Simulation summary

compound & symmetry & case & functional & remark & result \\
\hline
AgAuAl2O4 & P-6m2 & at 5 GPa & DFT-HSE06 & - & calculated bandgap energy 1.47 eV \\
wollastonite-1A (CaSiO$_3$) & - & self-trapped electron polaron & DFT-r2SCAN & no self-trapped carrier was found & stabilisation energy of the self-trapped state 0.00 eV \\
Fm-3m gold(110)/Ama2 Sr$_2$SnS$_4$(100), coincidence cell 2 & - & - & r2SCAN+rVV10 & this method failed a lab check: work of separation & work of separation 0.794 J/m2 \\
tetragonal Na$_2$PtH$_4$ & #139 & hole transport & r2SCAN+SOC & - & peak thermoelectric power factor per relaxation time at 300 K 13 ×10¹⁰ W/(m K² s); peak thermoelectric power factor per relaxation time at 600 K 16 ×10¹⁰ W/(m K² s); peak thermoelectric power factor per relaxation time at 900 K 15 ×10¹⁰ W/(m K² s) \\